Calculated properties

According to DFT-r2SCAN, Cs2SiH5F (space group I4mm) has a bulk over shear modulus of 2.18, a longitudinal sound speed of 2.93 km/s, a transverse sound speed of 1.56 km/s, a mean sound speed of 1.74 km/s, a Debye temperature of 199 K and a minimum lattice thermal conductivity of 0.49 W/(m K). According to DFT-r2SCAN, Y2Pt2Au (space group P4/mbm) (remark: metallic, and in good metals electrons carry most of the heat) has a bulk over shear modulus of 3.42, a longitudinal sound speed of 3.64 km/s, a transverse sound speed of 1.67 km/s, a mean sound speed of 1.88 km/s, a Debye temperature of 202 K and a minimum lattice thermal conductivity of 0.51 W/(m K). According to DFT-r2SCAN, lead iodide hydroxide (space group Pnma) has a bulk over shear modulus of 2.22, a longitudinal sound speed of 2.45 km/s, a transverse sound speed of 1.30 km/s, a mean sound speed of 1.45 km/s, a Debye temperature of 154 K and a minimum lattice thermal conductivity of 0.36 W/(m K). At the DFT-r2SCAN level, MgAg6Al6 (space group P6/mmm) (remark: metallic, and in good metals electrons carry most of the heat) shows a bulk over shear modulus of 4.22, a longitudinal sound speed of 4.32 km/s, a transverse sound speed of 1.83 km/s, a mean sound speed of 2.07 km/s, a Debye temperature of 239 K and a minimum lattice thermal conductivity of 0.67 W/(m K).